Calculated properties

## orthorhombic Co6HfZrTiSi6 (No. 42)
DFT-r2SCAN results
average volume per atom: 13 Å³ per atom

## monoclinic Mg-Au-Cu-Al compound Mg4AuCu2Al (No. 12), +2.25% shear strain between [100] and [010]
DFT-HSE06 results
calculated bandgap: 0.0 eV